Simulation summary

LaCrH6 (lanthanum chromium hydride) [R-3m, No. 166] by DFT-HSE06 (remark: not the ground state) => mh* (harmonic average over directions) 0.356 m₀, Hill shear modulus 37.18 GPa, Hill-averaged Young's modulus 92.34 GPa, c11 140.5 GPa, c12 32.65 GPa, c13 35.71 GPa
B2 NdCd(100)/tetragonal Ba4As2O(001) interface by r²SCAN+rVV10 (remark: this method failed a lab check: work of separation) => work of separation 0.91 J/m²
CaNiGe (calcium nickel germanide) [I4_1md, No. 109] by DFT-r2SCAN => unscreened Drude plasma frequency ħω_p 3.04 eV, minimum unscreened ħω_p over polarizations 2.93 eV, lowest bulk plasmon energy 13.54 eV, LSPR quality factor −ε′/ε″ (λ = 633 nm) 0.45, absorptance averaged over the solar spectrum in the opaque limit 43 %
Nb6Ru2Al [C2/m] by DFT-r2SCAN => average Nb Bader charge 0.37 e, average Ru Bader charge -1.50 e, average Al Bader charge 0.79 e
intermetallic Sr2Ag3Ga4Al [P-4m2, No. 115] by DFT-r2SCAN => imaginary part of the interband dielectric function at 3 eV 9.1, imaginary part of the interband dielectric function at 5 eV 4.5
intermetallic Ba4AgAu2Bi [R-3m, No. 166] by HSE12s => calculated VBM–CBM gap 0.00 eV
Fr2WF7 (francium tungsten fluoride) [C2/c, No. 15] by r²SCAN+U shifted to the HSE06 gap => calculated onset–gap separation (E_onset − E_gap) 3.44 eV, threshold energy for direct absorption of 10 per micrometer 6.23 eV, direct optical absorption coefficient α at λ = 589 nm 0.00 per μm, limiting efficiency of a 0.5-micrometre-thick solar cell based on the direct absorption spectrum 0.6 %
Na2(OH)F [P21/m] by DFT-HSE06 => calculated VBM–CBM gap 5.63 eV
TeS2 [C2, No. 5] by HSE06+D3 => calculated min. direct gap 2.768 eV, mh* (harmonic average over directions) 0.714 m₀
LiMgP (lithium magnesium phosphide) [Pnma, No. 62] by r²SCAN shifted to the HSE06 gap => RI (long-wavelength limit) 2.51, high-frequency dielectric constant ε∞ 6.30, real part of the complex refractive index at 589 nm 2.70, birefringence in the long-wavelength limit 0.020, birefringence at a wavelength of 589 nm 0.025, threshold energy for direct absorption of 1 per micrometer 3.44 eV
Cs5CI4 [P-1, No. 2] by DFT-HSE06 => calculated minimum vertical gap between the valence and conduction bands 3.58 eV
Lu4Sb2BiAs [R-3m, No. 166], SL with (m, n) = (2, 2) by DFT-r2SCAN => mass density 9.417 g/cm3, ⟨dNN⟩ 2.973 angstrom, lattice parameter a 4.230 angstrom, c lattice constant 83.78 angstrom, mean Bi–neighbor distance (6 nearest neighbors) 3.072 angstrom, mean As–neighbor distance (6 nearest neighbors) 2.896 angstrom